Computed values

* Hf3Ti2W (Cmmm, no. 65): HISS volume of the conventional unit cell 237.2 Å³, number of formula units Z 2
* Zr4AsS5 (C2/m): DFT-PBEsol cell volume (Z = 2) 418.0 Å³
* TaBiO4 (Cmcm): PET-MAD-S 1.6 (machine-learned potential) unit cell volume (Z = 4) 336.4 Å³
* elpasolite caesium silver indium chloride: revPBE volume of the conventional unit cell (40 atoms) 1290 Å³